compound; symmetry; case; method; result
monoclinic Cl₈Na₂Sn₃; C2/m, monoclinic; -; r2SCAN+rVV10; "m_e*[010] 0.48 m_0; effective electron mass at 7° to the c direction 0.59 m_0; m_e* at 7° from the (100) plane normal 2.1 m_0"
cubic Al₂Ir; Fm3̄m, cubic; +2% axial strain in the [111] direction; SCAN; "density of states within about 0.2 eV of the Fermi energy 0.394 states/eV per atom; average electron speed at the Fermi level 8.863 10⁵ m/s; elastic strain energy 3.347 meV per atom; axial stress under uniaxial loading (tensile positive) 3.248 GPa"